DFT results

YRu2RhB in P4/mmm, #123 by r2SCAN → E above hull 73 meV/atom, cohesive energy 6.15 eV atom⁻¹, density of states at the Fermi energy 0.56 per eV per atom, unrenormalized Sommerfeld coefficient γ0 6.55 mJ/(mol K²), ρ 9.23 g/cm3
Zr2NbAu in P4/mmm, #123 by r2SCAN → E above hull 40 meV/atom, cohesive energy 5.61 eV atom⁻¹, density of states at the Fermi energy 0.94 per eV per atom, unrenormalized Sommerfeld coefficient γ0 8.88 mJ/(mol K²), ρ 9.82 g/cm3, E_form (SOC) -0.317 eV atom⁻¹